Li9BiSb2 (No. 71)
functional: HSE06
volume of the conventional unit cell: 424.4 Å³
number of atoms in the cell: 24

WS3 (No. 113)
functional: PET-OMAD-S (machine-learned potential)
unit cell volume (16 atoms): 399.5 Å³

Ni(NO3)2 (No. 2)
functional: PBEsol
cell volume V (36 atoms): 479.9 Å³

TlPa2S5 (No. 140)
functional: r2SCAN+rVV10
conventional cell volume (Z = 4): 768.6 Å³